1. KMn4SbSe3 (space group I4mm, tetragonal): r²SCAN+rVV10 volume of the unit cell 441.0 Å³, number of atoms in the cell 18
2. Cs2Pt3Se4 (space group Fmmm, orthorhombic): GGA-PBEsol volume of the unit cell 1025 Å³, number of atoms in the cell 36
3. Ga2MgS3Se (space group P1, triclinic): SevenNet-l3i5 (machine-learned potential) volume of the unit cell 165.7 Å³, number of atoms in the cell 7
4. MnO (space group F-43m): rigid-ion Morse (force field) volume of the unit cell (Z = 4) 111.9 Å³
5. Bi2CaIn2 (space group P63/mmc, hexagonal): r²SCAN+D3(BJ) volume of the unit cell 336.7 Å³, number of atoms in the cell 10
6. Cl3Ga (space group P-1, triclinic): LDA volume of the unit cell 210.2 Å³, number of formula units Z 2
7. CoMnO2 (space group R-3m, rhombohedral): PET-OMat-S (machine-learned potential) volume of the unit cell (hexagonal axes) 127.9 Å³, number of formula units Z 3, volume per atom 10.66 Å³
8. AcO4Ta (space group P21/c, monoclinic): r²SCAN volume of the unit cell 671.5 Å³, number of formula units Z 8
9. Al2As2In2NP (space group C2, monoclinic): r²SCAN volume of the unit cell (Z = 4) 674.2 Å³
10. InPrRh (space group P-62m, hexagonal): r²SCAN volume of the unit cell 204.8 Å³, number of atoms in the cell 9
11. F7KY2 (space group Cmmm, orthorhombic): r²SCAN volume of the unit cell 338.7 Å³, number of formula units Z 2, volume per atom 16.94 Å³
12. Cl6CsIrMg (space group P312, trigonal): GGA-PBEsol volume of the unit cell (9 atoms) 264.3 Å³
13. AsDyO4 (space group I41/amd, tetragonal): GGA-PBE volume of the unit cell 323.8 Å³, number of atoms in the cell 24
14. AuH2Pb4Rb3 (space group Cm, monoclinic): r²SCAN+rVV10 volume of the unit cell 656.2 Å³, number of formula units Z 2
15. MnO6PtSr2 (space group Fm-3m, cubic): GGA-PBE volume of the unit cell 486.0 Å³, number of formula units Z 4
16. GeMn (space group P6/mmm, hexagonal): HSE (remark: doubtful) volume of the unit cell 111.8 Å³, number of atoms in the cell 6
17. inverse spinel Fe2O4Ti (space group Imma, orthorhombic): r²SCANh volume of the unit cell 306.0 Å³, number of formula units Z 4
18. AuBaBiSr (space group F-43m, cubic): PET-MAD-S 1.6 (machine-learned potential) volume of the unit cell (Z = 4) 547.3 Å³
19. Ag2GeCdCl6 (space group R3): r²SCAN volume of the unit cell (hexagonal axes) 728.3 Å³, number of formula units Z 3
20. O5VY2 (space group C2/c, monoclinic): HSE volume of the unit cell (Z = 8) 901.8 Å³
21. NdPtSb (space group P63mc, hexagonal): r²SCAN+rVV10 volume of the unit cell (6 atoms) 144.0 Å³, volume per atom 24.00 Å³
22. MoO6Re (space group P4mm, tetragonal): WC volume of the unit cell (8 atoms) 108.1 Å³
23. P4Se3 (space group Pnma, orthorhombic): HSE06+D3 volume of the unit cell 677.0 Å³, number of atoms in the cell 28
24. As2Cs2KNaRb2 (space group P3m1, trigonal): GGA-PBEsol volume of the unit cell 312.6 Å³, number of formula units Z 1
25. AlAs3Ga3Sb (space group Amm2, orthorhombic): PET-OMAD-S+D3(BJ) (machine-learned potential) volume of the unit cell 374.1 Å³, number of atoms in the cell 16
26. Ba3Ca4O7 (space group Immm): MACE-MPA-0 (machine-learned potential) volume of the unit cell (Z = 2) 495.0 Å³
27. LuMg2O6Ta (space group R3, rhombohedral): HSE volume of the unit cell (hexagonal axes) 343.8 Å³, number of atoms in the cell 30, volume per atom 11.46 Å³
28. TeTi (space group Cmcm, orthorhombic): AM05 volume of the unit cell 166.8 Å³, number of atoms in the cell 8, volume per atom 20.85 Å³
29. VSe2 (space group Pa-3): HSE06+D3 volume of the unit cell (Z = 4) 232.2 Å³
30. GePt2SiTi2 (space group P-4m2, tetragonal): PET-OMAD-S (machine-learned potential) volume of the unit cell 101.6 Å³, number of atoms in the cell 6
31. Sr2CaIr3 (space group P63/mmc): r²SCAN volume of the unit cell (Z = 2) 259.3 Å³
32. Ni4Pd (space group Immm): GGA-PBEsol volume of the unit cell (10 atoms) 113.2 Å³